Calculated properties

compound; symmetry; system; theory; result
TlCl; R3m; -; HSE06+D3; total magnetic moment per atom 0.00 μ_B/atom
P14S6; P1; -; r2SCAN+D4; calculated density 2.18 g/cc
CuFe(CO3)2; P-1; -; r2SCANh; total magnetic moment per atom 0.00 μ_B/atom
AuCu3-type ScGa3; -; biaxially strained by -1.5% in the (111) plane; PET-OMAD-S (machine-learned potential); "ΔE vs. the undeformed cell 3.218 meV/atom; average in-plane stress (σxx + σyy)/2 (tensile > 0) -2.218 GPa"